Within MACE-MPA-0 (machine-learned potential), TaP₂ (tantalum diphosphide) (space group P-1) is found to have a unit-cell volume (Z = 2) of 95.94 Å³.
FeSi (iron monosilicide) (space group P4/mmm) was studied in DFT-r2SCAN, where its volume of the unit cell equals 197.8 Å³ and its number of formula units Z equals 9.